Ni5PdSe8 (#216) | DFT (r2SCAN) | calculated band gap 0.00 eV
KCeF5 (Immm) | hybrid DFT (HSE06) | calculated band gap 5.40 eV
RbP3 (I4/mcm) | DD-PBE0 | calculated band gap 2.45 eV
CoIrNbRu (#47), at 6 GPa | hybrid DFT (HSE06) | calculated band gap 0.00 eV